Formula, Symmetry, Method, Result
rhombohedral ZnPdF6, R-3, r2SCAN+rVV10, cell volume V (hexagonal axes) 280.3 Å³; number of atoms in the cell 24
cubic SbNa3, -, PBE+D3(BJ), cell volume V (Z = 4) 400.1 Å³